Calculated properties

| crystal | symmetry | theory | result |
|---|---|---|---|
| Ga1 Si2 | P-3m1 | MACE-MPA-0 (machine-learned potential) | unit cell volume (Z = 1) 48.17 Å³; volume per atom 16.06 Å³ |
| W4Ge3 | P21/m | r²SCAN | unit cell volume (Z = 10) 1361 Å³ |
| Ir1 O4 Ta1 | P21/c | r²SCAN | unit cell volume (12 atoms) 123.1 Å³ |
| As1 Fe1 Sn1 | Pmn21 | GGA-PBEsol | unit cell volume (6 atoms) 104.1 Å³ |
| Al1 As1 Ge1 O6 | P321 | r2SCAN+rVV10 | unit cell volume 236.2 Å³; number of atoms in the cell 27 |
| Ga1 Mn1 Rh2 | Fm-3m | AM05 | unit cell volume 212.0 Å³; number of atoms in the cell 16 |
| low-temperature tetragonal La2CoO4 | - | r²SCAN | unit cell volume (28 atoms) 386.4 Å³ |
| Si5 Sn1 | P21/m | PET-MAD-S 1.6 (machine-learned potential) | unit cell volume 267.6 Å³; number of atoms in the cell 12; volume per atom 22.30 Å³ |